When orthorhombic SrO4Cl2 (space group Ccce) is calculated with vdW-DF3-opt2, the calculated bandgap energy is 2.50 eV. We ran r²SCAN shifted to the HSE06 gap on potassium Kurrol's salt (KPO3) (space group P21/c) and found that its refractive index n (λ → ∞) is 1.50, its high-frequency dielectric constant is 2.25, its refractive index at 589 nm is 1.51, its optical birefringence (λ → ∞) is 0.029, its birefringence at 589 nm is 0.030 and its Abbe number is 82. In the lab, KPO3 (amorphous) shows a refractive index of 1.474 (at 546.1 nm). We ran r²SCAN on monoclinic Y4N2Te2S (space group C2/m) and found that its static dielectric constant ε0 is 15.9. When orthorhombic SrEuO(BO3) (space group Pnma) is calculated with r²SCAN shifted to the HSE06 gap, the refractive index n (λ → ∞) is 1.74, the high-frequency dielectric constant is 3.03, the refractive index at 589 nm is 1.77, the optical birefringence (λ → ∞) is 0.039, the birefringence at 589 nm is 0.039 and the Abbe number is 30.